Simulation summary

Within r2SCAN+D3(BJ), HfV2S3Se3 [P3m1] is found to have a mean atomic volume of 20.6 Å^3/atom.